Q: What does DFT-PBE give for wurtzite AsGa (space group P63mc)?
A: The unit cell volume (4 atoms) is 94.91 Å³.

Q: What does SOGGA give for Ti2BTe (space group R-3m)?
A: The unit-cell volume (hexagonal axes) is 187.7 Å³ and the number of atoms in the cell is 12.